cubic lithium sulphide by DFT (r2SCAN) -> D_calc 1.65 g cm⁻³, energy relative to the most stable decomposition products -791 meV/atom [expt.: density 1.66 g/cm³]